* GaZnCaSr$_2$AsO$_4$ in P2$_1$/m: r2SCAN cell volume 315.2 Å³, number of atoms in the cell 20, volume per atom 15.76 Å³
* Sc$_4$CP$_2$ in Pbam: r2SCAN cell volume V 250.9 Å³, number of atoms in the cell 14
* In$_2$La$_5$K$_2$Te$_6$ in R$\bar{3}$m: r²SCAN+rVV10 volume of the conventional unit cell (hexagonal axes, 45 atoms) 1621 Å³
* Rh$_7$La$_2$Ba$_2$ in P$\bar{3}$m1: PBE volume of the unit cell 248.1 Å³, number of atoms in the cell 11